DFT results

[LDA] tetragonal LiMg2NS in P4/mmm: lowest zone-centre optic mode frequency (negative when imaginary) = 88.45 cm-1
[r2SCAN] tetragonal ordered MgSe0.5Te0.5 in I-42d, pressurized to 6 GPa: lowest zone-centre optic mode frequency (negative when imaginary) = 50.27 cm-1, isotropic average of the lattice thermal conductivity tensor at 300 K = 4.578 W/(m K), lattice thermal conductivity perpendicular to the c axis at 300 K = 4.666 W/(m K), κph ∥ c at 300 K = 4.401 W/(m K), lattice thermal conductivity (κxx + κyy + κzz)/3 at 300 K with one isotope per element = 4.697 W/(m K)
[rVV10] monoclinic MoSTe in Cm, ε_[010] = +3%, uniaxial: lowest zone-centre optic mode frequency (negative when imaginary) = 76.09 cm-1
[PBEsol] tetragonal K2Ca2BiAs in P4mm, biaxial ε∥ = -0.75%, (001) plane: lowest zone-centre optic mode frequency (negative when imaginary) = 45.82 cm-1
[HISS] NaGaH4 in F-43m: lowest zone-centre optic mode frequency (negative when imaginary) = -402.9 cm-1
[GFN1-xTB (tight binding)] orthorhombic InAl2As3 in Imm2, biaxial ε∥ = -2.4%, (001) plane: lowest zone-centre optic mode frequency (negative when imaginary) = -31.36 cm-1
[PBEsol] rhombohedral ordered CdS0.25Te0.75 in R3m: lowest zone-centre optic mode frequency (negative when imaginary) = 23.38 cm-1, isotropic average of the lattice thermal conductivity tensor at 300 K = 3.257 W/(m K), lattice thermal conductivity perpendicular to the c axis at 300 K = 3.373 W/(m K), lattice thermal conductivity (κxx + κyy + κzz)/3 at 300 K with one isotope per element = 3.295 W/(m K)
[PET-MAD-S 1.6 (machine-learned potential)] trigonal NaRhTe2 in P-3m1: lowest zone-centre optic mode frequency (negative when imaginary) = 111.7 cm-1, isotropic average of the lattice thermal conductivity tensor at 300 K = 4.920 W/(m K), lattice thermal conductivity perpendicular to the c axis at 300 K = 6.690 W/(m K), κph ∥ c at 300 K = 1.380 W/(m K), lattice thermal conductivity (κxx + κyy + κzz)/3 at 300 K with one isotope per element = 4.997 W/(m K)